Computed values

At the r2SCAN meta-GGA level, Ti3Cu intermetallic in P4/mmm shows a cell volume V of 62.95 Å³ and a number of atoms in the cell of 4. At the r2SCAN meta-GGA level, AcMnGe in P4/nmm shows a unit cell volume of 151.0 Å³ and a number of atoms in the cell of 6. According to r2SCAN+U+rVV10, copper iridium oxide (CuIr2O6) in P4_2/mnm has a volume of the conventional unit cell (Z = 2) of 185.2 Å³ and a volume per atom of 10.29 Å³. At the r2SCAN+D3(BJ) level, anatase (titanium dioxide) shows a unit cell volume (12 atoms) of 135.7 Å³ and a volume per atom of 11.31 Å³. According to DFT (PBEsol), orthorhombic diiron nitride has a cell volume of 108.0 Å³ and a number of formula units Z of 4. At the rev-vdW-DF2 level, tin tetrachloride in P-43m shows a conventional cell volume of 153.1 Å³ and a number of atoms in the cell of 5. At the PET-MAD-S 1.6 (machine-learned potential) level, In2AlBP4 in I-42m shows a unit cell volume of 323.3 Å³ and a number of atoms in the cell of 16. At the r2SCAN+U level, calcium iron molybdenum oxide (CaFeMoO4) in Pmc2_1 shows a volume of the unit cell of 316.7 Å³ and a number of atoms in the cell of 28. According to DFT (PBE), wurtzite zinc oxide has a conventional cell volume (4 atoms) of 49.64 Å³. According to HSE06 hybrid DFT, L12 PdAu3 in Pm-3m has a unit cell volume of 67.48 Å³ and a number of formula units Z of 1. At the r2SCAN+D3(BJ) level, TaWS3Se in Cm shows a volume of the conventional unit cell (12 atoms) of 231.1 Å³. At the r2SCAN+rVV10 level, silver cadmium gallium selenide (AgCd2GaSe4) in Cm shows a conventional cell volume of 423.2 Å³, a number of formula units Z of 2 and a volume per atom of 26.45 Å³. According to optPBE-vdW, BaPdBi2 in Cmcm has a volume of the unit cell (Z = 4) of 512.3 Å³. At the r2SCAN+U level, barium copper iron oxide (Ba2Cu2FeO6) in R-3m shows a volume of the unit cell (hexagonal axes) of 465.0 Å³ and a number of formula units Z of 3. At the HSE06 hybrid DFT level, HfZn4GeO8 in C2/m shows a conventional cell volume (Z = 2) of 312.8 Å³ and a volume per atom of 11.17 Å³. At the HSE06 hybrid DFT level, lutetium copper silicide (LuCuSi) in P6_3/mmc shows a conventional cell volume (Z = 2) of 106.4 Å³.